Calculated properties

According to PET-MAD-S 1.6 (machine-learned potential), Cd₂Zn₃S₃Se₂ (space group R3m) has a cell volume (hexagonal axes) of 690.3 Å³, a number of formula units Z of 3 and a volume per atom of 23.01 Å³.
At the GGA-PBEsol level, YHfCu2Si4 (space group P4mm) shows a cell volume (8 atoms) of 128.5 Å³ and a volume per atom of 16.07 Å³.